Crystal; Space group; Theory; Result
RbCu2VS4; Ama2; DFT (LDA); "unit cell volume 662.4 Å³; number of atoms in the cell 32"
MoTaNbC3; P3m1; DFT-PBEsol; "unit cell volume (Z = 1) 64.17 Å³; volume per atom 10.70 Å³"
CsNaLiAs; R3m; DFT-HSE06; unit cell volume (hexagonal axes, Z = 3) 393.6 Å³
Li2UBr6; C2/m; DFT-r2SCAN; unit cell volume (Z = 2) 536.0 Å³
marcasite-type FeSe2; Pnnm; revPBE+D3; "unit cell volume 95.16 Å³; number of atoms in the cell 6"
CoGeO2(OH)2; Fdd2; r2SCAN+U; unit cell volume (64 atoms) 504.3 Å³
Cl2·H2O; P2_1; DFT-r2SCAN; "unit cell volume (10 atoms) 179.5 Å³; volume per atom 17.95 Å³"
YPt2Sn; Fm-3m; DFT-PBEsol; "unit cell volume 304.6 Å³; number of atoms in the cell 16; volume per atom 19.04 Å³"
GaSn11; Cm; DFT-PBEsol; unit cell volume (Z = 2) 626.4 Å³
Y2MoAl3; R-3m; AM05; "unit cell volume (hexagonal axes) 352.8 Å³; number of formula units Z 3"
LiCaVO4; I-4; DFT-r2SCAN; unit cell volume (14 atoms) 171.5 Å³
Nb4Pd7Pt5; Cm; DFT-r2SCAN; "unit cell volume (Z = 2) 494.6 Å³; volume per atom 15.46 Å³"